Simulation summary

Formula & Symmetry & Functional & Result \\
\hline
Ga$_3$K & I$\bar{4}$m2 & r²SCAN+rVV10 & unit cell volume 561.8 Å³; number of formula units Z 6; volume per atom 23.41 Å³ \\
SnSi$_2$CGe$_2$ & I$\bar{4}$m2 & DFT-PBEsol & unit cell volume (Z = 2) 225.7 Å³ \\
CoB & Pnma & BEEF-vdW & unit cell volume (8 atoms) 62.48 Å³ \\
Pt$_3$Cs$_2$S$_2$Se$_2$ & Fmm2 & DFT-PBEsol & conventional cell volume (Z = 4) 990.3 Å³ \\
Ga$_2$Au$_2$Ni$_3$ & R$\bar{3}$m & DFT-PBEsol & unit cell volume (hexagonal axes) 287.3 Å³; number of formula units Z 3; volume per atom 13.68 Å³ \\
Y$_2$AsSb & P3m1 & DFT-PBEsol & volume of the unit cell 212.6 Å³; number of formula units Z 2; volume per atom 26.58 Å³ \\
Mn$_2$H$_2$I$_7$ & P1 & r²SCAN+U+rVV10 & unit cell volume 355.1 Å³; number of atoms in the cell 11 \\
Mo$_2$Ta & Fd$\bar{3}$m & PET-MAD-S 1.6 (machine-learned potential) & volume of the unit cell (Z = 8) 396.5 Å³; volume per atom 16.52 Å³ \\
MgHg2 & P6222 & DFT-r2SCAN & unit cell volume 197.5 Å³; number of atoms in the cell 9 \\
Cu2Mn3Sn(PO4)6 & P1 & r²SCAN+U & cell volume V (36 atoms) 432.7 Å³; volume per atom 12.02 Å³ \\
ScRhGe2 & Pbam & DFT-r2SCAN & unit-cell volume (Z = 12) 787.2 Å³; volume per atom 16.40 Å³ \\
PtTiSi & Pnma & DFT-PBE & unit-cell volume 179.8 Å³; number of atoms in the cell 12 \\
Sn7C3Ge4 & R3m & PET-MAD-S 1.6 (machine-learned potential) & unit cell volume (hexagonal axes) 960.3 Å³; number of formula units Z 3; volume per atom 22.87 Å³ \\
Sn$_2$Li$_2$Se$_3$ & C2/m & PET-MAD-S 1.6 (machine-learned potential) & volume of the unit cell (Z = 2) 346.5 Å³ \\
GaSc$_4$Fe$_6$MnO$_{18}$ & P2$_1$/c & r²SCAN+U+rVV10 & unit cell volume (Z = 2) 649.8 Å³ \\
calcite CaCO3 & R-3c & DFT-HSE06 & unit cell volume (hexagonal axes) 372.0 Å³; number of atoms in the cell 30 \\